With RPBE, we obtain for Mn2AuZn [P4/mmm] (remark: not the ground state) a net magnetic moment per formula unit of 7.65 μB.
With r2SCAN+U, we obtain for Y2Be2MnSi2O10 [P21/c] (remark: the magnetic order is undecided) a magnetic moment of 0.00 μB/formula unit.
With PBEsol, we obtain for Ba2TiVO6 [P4/mmm] (remark: other calculations of this phase find no net moment) a total spin moment of 0.60 μB/formula unit.
Calculations on Fe7Ir [Im-3m] with r2SCAN yield a total magnetic moment of 19.96 μB/formula unit.
Calculations on indium(III) phosphide [Pnnm] with r2SCAN+rVV10 yield a magnetic moment of 0.00 μB/formula unit.
With HSE12s, we obtain for TiCuAg [I4mm] (remark: another spin order may be lower) a total spin moment of 0.95 μB per formula unit.
With HISS, we obtain for CeZnIn [P63/mmc] (remark: other calculations of this phase find no net moment) a magnetic moment of 1.50 μB per formula unit.
With LDA, we obtain for TaCr2 [P63/mmc] a magnetic moment of 0.00 μB per formula unit.
Calculations on NiAuO2(NO3) [P21/c] with r2SCAN+rVV10 yield a magnetic moment of 0.00 μB per formula unit.
Calculations on Li2BeSe2 [P-4m2] with r2SCAN+rVV10 yield a net moment per formula unit of 0.00 μB.
Calculations on MgInSbTe [P3m1] with r2SCAN+rVV10 yield a net magnetic moment per formula unit of 0.00 μB.
Calculations on NpIBr6 [C2/m] with r2SCAN+rVV10 yield a net magnetic moment of 0.00 μB/formula unit.